According to r2SCAN, WCoP₂ (P6₃/mmc) has a nearest neighbours (Co–P) of 2.25 Å and a nearest neighbours (W–P) of 2.47 Å. According to r2SCAN, orthorhombic Cu₈GeS₆ has a nearest neighbours (Ge–S) of 2.19 Å and a nearest neighbours (Cu–S) of 2.20 Å. At the r²SCAN+rVV10 level, C₁₅H₁₀F₃N₅O₂ (P-1) shows a nearest neighbours (C–C) of 1.38 Å. At the r2SCAN level, Y₂Ir₄Ge₃Si (P-4m2) shows a nearest neighbours (Ir–Ge) of 2.41 Å, a nearest neighbours (Ir–Si) of 2.44 Å and a nearest neighbours (Y–Ir) of 3.19 Å. According to r2SCAN, Li₄MgSeO₆ (C2) has a nearest neighbours (Se–O) of 1.80 Å, a nearest neighbours (Li–O) of 2.00 Å and a nearest neighbours (Mg–O) of 2.04 Å. According to r²SCAN+rVV10, Cs2AcBiS4 (P2/m) has a nearest neighbours (Bi–S) of 2.87 Å, a nearest neighbours (Ac–S) of 2.98 Å and a nearest neighbours (Cs–S) of 3.46 Å. At the r2SCAN level, PrNi₄B (P6/mmm) shows a nearest neighbours (Ni–B) of 2.04 Å, a nearest neighbours (Ni–Ni) of 2.50 Å and a nearest neighbours (Pr–Ni) of 2.90 Å. According to r²SCAN+rVV10, Ag₂HgSnTe₂Se₂ (C2) has a nearest neighbours (Sn–Se) of 2.56 Å, a nearest neighbours (Ag–Se) of 2.60 Å, a nearest neighbours (Ag–Te) of 2.75 Å and a nearest neighbours (Hg–Se) of 2.76 Å. At the r²SCAN+rVV10 level, Ba₂PtBi₆ (P-3m1) shows a nearest neighbours (Pt–Bi) of 2.83 Å and a nearest neighbours (Ba–Bi) of 3.66 Å. According to r²SCAN+U+rVV10, Cs₂InVI₆ (C2/m) has a nearest neighbours (V–I) of 2.79 Å, a nearest neighbours (In–I) of 3.18 Å and a nearest neighbours (Cs–I) of 3.92 Å. At the r2SCAN level, BaSrAg (C2/m) shows a nearest neighbours (Ag–Ag) of 3.13 Å, a nearest neighbours (Sr–Ag) of 3.34 Å and a nearest neighbours (Ba–Ag) of 3.44 Å. According to r2SCAN, Ca₆IrAu (P-31c) has a nearest neighbours (Ca–Ir) of 2.77 Å and a nearest neighbours (Ca–Au) of 2.94 Å. According to r2SCAN, PuNb₂O₈ (C2/m) has a nearest neighbours (Pu–O) of 1.75 Å and a nearest neighbours (Nb–O) of 1.83 Å. According to r2SCAN, Y₆ScIn (P4/mmm) has a nearest neighbours (Y–In) of 3.48 Å, a nearest neighbours (Y–Sc) of 3.48 Å and a nearest neighbours (Y–Y) of 3.48 Å. According to r²SCAN+rVV10, K3Pa2PuSe6 (C2/m) has a nearest neighbours (Pa–Se) of 2.91 Å, a nearest neighbours (Pu–Se) of 2.97 Å and a nearest neighbours (K–Se) of 3.23 Å. According to r2SCAN, Sr4MgRh (C2/c) has a nearest neighbours (Sr–Rh) of 3.02 Å and a nearest neighbours (Sr–Mg) of 3.62 Å.